At the r2SCAN+rVV10 level, AgCdInS3 in C2221 shows a cell volume of 587.8 Å³ and a number of formula units Z of 4.

At the DFT-r2SCAN level, SrPtAs in I4₁md, tetragonal shows a unit-cell volume of 278.6 Å³ and a number of atoms in the cell of 12.

According to DFT-PBEsol, ScGaO3 in C2/c has a volume of the conventional unit cell (40 atoms) of 469.2 Å³ and a volume per atom of 11.73 Å³.

At the WC level, La₂CuGeAl₆ in P4mm, tetragonal shows a cell volume (Z = 1) of 197.6 Å³ and a volume per atom of 19.76 Å³.

At the DFT-PBEsol level, In₅As₃Sb₂ in R3m, rhombohedral shows a conventional cell volume (hexagonal axes) of 921.9 Å³, a number of atoms in the cell of 30 and a volume per atom of 30.73 Å³.

At the HSEsol level, EuZnGeS₄ in Fddd, orthorhombic shows a conventional cell volume of 5031 Å³ and a number of atoms in the cell of 224.

At the DFT-PBEsol level, Li₆PO₅F in F4̄3m, cubic shows a unit cell volume (52 atoms) of 535.2 Å³.

At the DFT-r2SCAN level, Mg4Sb2O in I4/mmm shows a unit cell volume (Z = 2) of 268.9 Å³.

At the DFT-r2SCAN level, ScZrFe₄ in F4̄3m, cubic shows a unit-cell volume (24 atoms) of 353.3 Å³ and a volume per atom of 14.72 Å³.

At the PET-MAD-S 1.6 (machine-learned potential) level, cuprite-type Ag₂O shows a unit-cell volume of 108.2 Å³, a number of atoms in the cell of 6 and a volume per atom of 18.03 Å³.

At the DFT-r2SCAN level, Cd₃Zn₄Se₇ in R3m, rhombohedral shows a unit-cell volume (hexagonal axes, 42 atoms) of 1061 Å³.

At the DFT-r2SCAN level, NbNi₃ in P6₃/mmc, hexagonal shows a cell volume of 96.33 Å³ and a number of atoms in the cell of 8.

According to HSE06+D3(BJ), Sn₄Se₅S in P2/m, monoclinic has a volume of the unit cell of 240.7 Å³ and a number of atoms in the cell of 10.

According to DFT-r2SCAN, beta-LiGaO₂ has a volume of the conventional unit cell of 171.5 Å³ and a number of formula units Z of 4.

At the r2SCAN+rVV10 level, RbCuZnTe₂ in I4̄m2, tetragonal shows a unit cell volume of 276.2 Å³, a number of atoms in the cell of 10 and a volume per atom of 27.62 Å³.

At the SevenNet-l3i5 (machine-learned potential) level, InGa₅As₂PSb₃ in Cm, monoclinic shows a cell volume (24 atoms) of 643.8 Å³.

At the DFT-r2SCAN level, orthorhombic CaZrO3 in Pnma shows a cell volume V of 258.0 Å³ and a number of atoms in the cell of 20.

At the r2SCAN+rVV10 level, Be₄O(SO₄)₃ in F4̄3c, cubic shows a unit cell volume (160 atoms) of 2320 Å³.

At the DFT-PBE level, Pb₂TeS in R3̄m, rhombohedral shows a cell volume V (hexagonal axes) of 372.1 Å³, a number of formula units Z of 3 and a volume per atom of 31.01 Å³.

According to HSEsol+SOC, orthorhombic WP₂ has a unit cell volume of 171.4 Å³, a number of formula units Z of 4 and a volume per atom of 14.28 Å³.

According to DFT-r2SCAN, Ga₄N₃P in Pm, monoclinic has a unit-cell volume of 107.1 Å³, a number of formula units Z of 1 and a volume per atom of 13.39 Å³.

At the DFT-r2SCAN level, famatinite Cu₃SbS₄ in I4̄2m, tetragonal shows a volume of the unit cell of 309.8 Å³ and a number of formula units Z of 2.

At the DFT-r2SCAN level, Ba₅Rh₁₄B₁₀ in Fmmm, orthorhombic shows a unit cell volume of 1673 Å³, a number of formula units Z of 4 and a volume per atom of 14.42 Å³.

According to PET-OMat-S (machine-learned potential), Cs2CdClI3 in Immm has a unit-cell volume (14 atoms) of 641.7 Å³ and a volume per atom of 45.84 Å³.